Calculated properties

According to DFT-r2SCAN, NiAl2Si2 (Immm) has an interband ε2 (0.5 eV) of 19, an interband ε2 (0.75 eV) of 21, an interband ε2 (1 eV) of 17, an interband ε2 (1.25 eV) of 13, an interband ε2 (1.5 eV) of 12 and an interband ε2 (2 eV) of 20. At the DFT-r2SCAN level, HfZr2PdCu2Al3 (Amm2, #38) shows an electrons per atom (filled shells, Hf 5d) of 3.0, a band centre from the Fermi level (filled shells, Hf 5d) of -2.08 eV, an electrons per atom (filled shells, Zr 4d) of 3.1, a band centre from the Fermi level (filled shells, Zr 4d) of -1.90 eV, an electrons per atom (filled shells, Pd 4d) of 9.2 and a band centre from the Fermi level (filled shells, Pd 4d) of -4.31 eV. According to r²SCAN+rVV10, Ba2Ca2BiPO (I4mm, #107) (at a temperature of 300 K) has a median speed (heat carriers along the best direction) of 1.7 km/s and a median lifetime (heat carriers along the best direction) of 13 ps. According to DFT-r2SCAN, La2FeIr4Ge3 (P-4m2) has a resistivity times mean free path along worst axis of 55.4 ×10⁻¹⁶ Ω m².